DFT results

r2SCAN predicts that GaNbV2 in P4/mmm has a quadrupole coupling size (V) of 4.78 MHz, a highest NQR line (V) of 0.975 MHz, a field gradient Vzz (Ga) of 4.37 ×10²¹ V/m², a field gradient's asymmetry (Ga) of 0.00, a quadrupole coupling size (Ga) of 18.1 MHz and a highest NQR line (Ga) of 9.03 MHz.

r²SCAN+rVV10 gives K3SSbSe3 in R3c a quadrupole coupling size (S) of 33.8 MHz and a highest NQR line (S) of 16.9 MHz.

r2SCAN predicts that AlCr3 in Pm-3n has a quadrupole coupling size (Al) of 2.75 MHz and a highest NQR line (Al) of 0.824 MHz.

r²SCAN+U gives Cl2F5K3Mn2 in I4/mmm a quadrupole coupling size (Cl) of 10.0 MHz and a highest NQR line (Cl) of 5.00 MHz.